Calculated properties

1. rock salt indium nitride (Fm-3m, no. 225): PBE unit cell volume (8 atoms) 104.4 Å³
2. Ga1 In1 S3 (R3c, no. 161): SevenNet-l3i5+D3(BJ) (machine-learned potential) unit cell volume (hexagonal axes, Z = 6) 608.8 Å³
3. Ge1 Pb1 Sn2 Te4 (R3m, no. 160): r2SCAN+rVV10 unit cell volume (hexagonal axes) 746.6 Å³, number of formula units Z 3
4. Pb1 Sr1 Te2 (P4/mmm, no. 123): PET-OMAD-S (machine-learned potential) volume of the conventional unit cell (4 atoms) 139.4 Å³
5. Ga2 N1 (R-3m, no. 166): PBEsol unit-cell volume (hexagonal axes) 223.4 Å³, number of formula units Z 6
6. Br4 I2 Rb2 Rh1 (Fmmm, no. 69): r2SCAN+rVV10 cell volume V 1173 Å³, number of formula units Z 4
7. Ag2 Al1 Cu1 Se4 (I-4, no. 82): r²SCAN volume of the conventional unit cell (16 atoms) 380.3 Å³
8. Cd1 Pb1 S2 (R-3m, no. 166): PET-MAD-S 1.6 (machine-learned potential) cell volume (hexagonal axes) 279.2 Å³, number of formula units Z 3